We ran r2SCAN+rVV10 on CsZrPS₅ [P1̄] and found that its effective mass of electrons at an angle of 2° to the crystallographic b axis is 0.72 mₑ, its effective electron mass at 14° to the c direction is 15 mₑ and its electron effective mass m* along a direction tilted 6° from the reciprocal axis a* is 39 mₑ.

When Pb₃ZrTi₂O₉ [Cm] is calculated with r²SCAN, the b-axis electron effective mass is 0.70 mₑ and the electron effective mass at 33° from the normal to the ab plane is 0.78 mₑ.

We ran r²SCAN on Cs₂NpB₂O₇ [C2/c] and found that its b-axis electron effective mass is 6.2 mₑ and its me* along [101] is 24 mₑ.

When C₈H₅NO₅ [P2₁/c] is calculated with r2SCAN+rVV10, the conduction-band effective mass at 4° from the a axis is 14 mₑ and the b-axis electron effective mass is 22 mₑ.

When Rb₂YInCl₆ [P2₁/c] is calculated with r2SCAN+rVV10, the b-axis electron effective mass is 0.70 mₑ, the conduction-band effective mass at 2° from the a axis is 1.1 mₑ and the electron effective mass at 2° from the normal to the ab plane is 2.1 mₑ.

When SrTa₂O₃(PO₄)₂ [R3̄m] is calculated with r²SCAN, the conduction-band effective mass parallel to the ab plane is 0.65 mₑ and the electron effective mass along the c axis is 4.7 mₑ.

We ran r2SCAN+U on LiCr₂SbO₆ [R3] and found that its conduction-band effective mass parallel to the ab plane is 1.6 mₑ and its electron effective mass along the c axis is 2.5 mₑ.

We ran r²SCAN on K₆Mg₂O₅ [C2/m] and found that its conduction-band effective mass at 8° from [101] is 0.42 mₑ, its conduction-band effective mass at 9° from [101̄] is 0.47 mₑ and its b-axis electron effective mass is 0.50 mₑ.

We ran r²SCAN on Na₂AcTcN₄ [Pmn2₁] and found that its electron effective mass along the c axis is 1.5 mₑ, its electron effective mass me* along the a direction is 2.5 mₑ and its b-axis electron effective mass is 3.0 mₑ.

When Sr₄CeTh₃P₈ [R3̄m] is calculated with r2SCAN+rVV10, the conduction-band effective mass parallel to the ab plane is 20 mₑ and the electron effective mass along the c axis is 20 mₑ.

We ran r²SCAN on Tl₃AgBe₂F₈ [P3̄m1] and found that its conduction-band effective mass parallel to the ab plane is 0.62 mₑ and its electron effective mass along the c axis is 0.64 mₑ.

When MgSn2Se4 [C2/m] is calculated with r2SCAN+rVV10, the me* along [101̄] is 0.15 mₑ, the electron effective mass at 21° from the normal to the ab plane is 0.29 mₑ and the b-axis electron effective mass is 0.44 mₑ.

When Ba₃Bi₂PuO₉ [P3̄m1] is calculated with r²SCAN, the conduction-band effective mass parallel to the ab plane is 27 mₑ and the electron effective mass along the c axis is 11 mₑ.

When Ca₂NbVO₆ [P2₁/c] is calculated with r2SCAN+U, the electron effective mass at 2° from the normal to the ab plane is 0.89 mₑ, the b-axis electron effective mass is 1.4 mₑ and the conduction-band effective mass at 2° from the a axis is 1.5 mₑ.

We ran r2SCAN+rVV10 on Tl₃Ho₂BiTe₆ [C2/m] and found that its me* along [101̄] is 0.11 mₑ, its b-axis electron effective mass is 0.53 mₑ and its conduction-band effective mass at 5° from [101] is 0.57 mₑ.

We ran r²SCAN on Cs₄Be₃O₅ [C2/c] and found that its b-axis electron effective mass is 0.39 mₑ, its electron effective mass m* along a direction tilted 9° from the reciprocal axis a* is 0.44 mₑ and its effective electron mass at 9° to the c direction is 0.54 mₑ.

We ran r2SCAN+rVV10 on C₈H₈Cu₃I₃N₆S [P1̄] and found that its conduction-band effective mass at 15° from [11̄0] is 2.1 mₑ, its conduction-band effective mass at 8° from [101̄] is 6.3 mₑ and its conduction-band effective mass at 24° from [111] is 12 mₑ.

We ran r2SCAN+rVV10 on K₂DyTmS₄ [P2/m] and found that its b-axis electron effective mass is 0.50 mₑ, its conduction-band effective mass at 3° from the a axis is 0.51 mₑ and its electron effective mass at 3° from the normal to the ab plane is 0.73 mₑ.

We ran r2SCAN+rVV10 on KHgCl₃ [C2/m] and found that its conduction-band effective mass at 7° from [101̄] is 0.43 mₑ, its b-axis electron effective mass is 0.59 mₑ and its electron effective mass at 24° from the normal to the ab plane is 0.74 mₑ.

When CeHSe [P6₃/mmc] is calculated with r²SCAN, the conduction-band effective mass parallel to the ab plane is 0.97 mₑ and the electron effective mass along the c axis is 0.89 mₑ.

When CuGaBr4 [P-42c] is calculated with r2SCAN+rVV10, the conduction-band effective mass parallel to the ab plane is 0.42 mₑ and the electron effective mass along the c axis is 0.45 mₑ.

We ran r2SCAN+rVV10 on K₃Pr₂AcSe₆ [C2/m] and found that its b-axis electron effective mass is 0.48 mₑ, its conduction-band effective mass at 8° from the a axis is 0.52 mₑ and its electron effective mass at 8° from the normal to the ab plane is 0.70 mₑ.

We ran r2SCAN+rVV10 on C12H12Cl4N2O4 [C2/c] and found that its effective electron mass at 3° to the c direction is 7.3 mₑ, its electron effective mass m* along a direction tilted 3° from the reciprocal axis a* is 23 mₑ and its b-axis electron effective mass is 32 mₑ.

When Sr₄TeSe₃ [P2/c] is calculated with r2SCAN+rVV10, the conduction-band effective mass at 3° from [101] is 0.38 mₑ, the b-axis electron effective mass is 0.39 mₑ and the conduction-band effective mass at 3° from [101̄] is 0.40 mₑ.